{"formula": "KTi(CO3)(PO4)", "sg": "P21", "xc": "r2SCAN shifted to the HSE06 gap", "long-wavelength refractive index": 1.71, "clamped-ion dielectric permittivity ε(∞)": 2.91, "optical constant n at 589 nm": 1.74, "Δn (long-wavelength limit)": 0.125, "birefringence Δn at 589 nm": 0.133, "Abbe number": 28}
{"formula": "RbGaH3", "sg": "Imm2", "xc": "r2SCAN shifted to the HSE06 gap", "photon energy at which the direct absorption coefficient reaches 1 μm⁻¹ [eV]": 4.36, "calculated onset energy in excess of the band gap E_g [eV]": 0.32, "photon energy at which the direct absorption coefficient reaches 10 μm⁻¹ [eV]": 4.42, "direct absorption coefficient at 589 nm [per μm]": 0.00, "photovoltaic efficiency limit of a 0.5 μm film from direct optical transitions [%]": 0.0}